r2SCAN+rVV10 gives InHTe (No. 12) a gap slope with pressure of -381 meV/GPa, a calculated gap slope with log volume of 2.05 eV, a calculated least direct gap slope with log volume of -0.47 eV and a hydrostatic bulk modulus of 5.4 GPa. r²SCAN gives Cs2La2Ta3NbO14 (No. 8) a calculated band gap of 2.5 eV. r²SCAN gives DyMn2Si2 (No. 139) (remark: metallic, and in good metals electrons carry most of the heat) a bulk over shear modulus of 1.45, a longitudinal sound speed of 6.01 km/s, a transverse sound speed of 3.60 km/s, a mean sound speed of 3.99 km/s, a Debye temperature of 474 K and a minimum lattice thermal conductivity of 1.2 W/(m K). r2SCAN+rVV10 predicts that a film of CsCl-type NdHg(100) on orthorhombic MoO3(100) has a shortest distance across of 2.52 Å and an interface dipole of -3.20 eV. Experiment gives CaCuO2 (P4/mmm) a band gap of 1.5 eV. PBEsol+DMFT at 600 K with U = 14 eV and a fixed double counting, paramagnetic predicts that infinite-layer CaCuO2 (u: 14.0, double counting: fixed, bands: pbesol, kelvin: 600) has a paramagnet's gap by DMFT of 0.0 eV, a mass enhancement by DMFT of 3.69, an electronic heat capacity coefficient γ by DMFT, per formula unit of 7.0 mJ/(mol K²), a paramagnet's largest lasting local moment along one axis by DMFT of 0.39 μB and a largest instantaneous local moment along one axis by DMFT of 0.83 μB. r2SCAN+U predicts that Na3Ca2UO6 (No. 12) has a calculated least direct gap of 2.86 eV and a calculated band gap with spin-orbit coupling of 2.55 eV. r²SCAN predicts that LaRhIrO6 (No. 163) has a sizes of spin moments (with spin-orbit coupling, Rh) of 0.36 μB, a sizes of spin moments (with spin-orbit coupling, Ir) of 0.80 μB and a sizes of spin moments (with spin-orbit coupling, O) of 0.16 μB. r²SCAN gives Sc2InSb (No. 119) a shear modulus of 42.5 GPa, a Young's modulus of 107 GPa, a Poisson ratio of 0.26, a density of 5.96 g/cm³, a hydrostatic bulk modulus of 73.1 GPa and a universal anisotropy index of 1.8. r2SCAN+rVV10 predicts that C15H13MnNO5 (P-1) has an electron mass (at 16° from b) of 2.0 m_e, an electron mass (at 19° from [1−1−1]) of 4.3 m_e and an electron mass (at 18° from [101]) of 12 m_e. r2SCAN+U+rVV10 predicts that Al4V2O9 (No. 165) has a net magnetic moment of 0.0 μB/atom. r²SCAN gives RuPt2Al4 (No. 166) a mean Bader basin volume (Ru) of 20.2 Å³, a mean Bader basin volume (Pt) of 31.3 Å³ and a mean Bader basin volume (Al) of 5.7 Å³. PBEsol predicts that Zr2Ni3P3 (No. 62) has a superconducting gap of 0.020 meV, a London penetration depth of 100 nm, a coherence length of 1700 nm, a Sommerfeld coefficient with phonon enhancement of 13 mJ/(K² mol of formula units), a states of both spins at Fermi level of 0.51 per eV per atom and a plasma energy of 2.3 eV.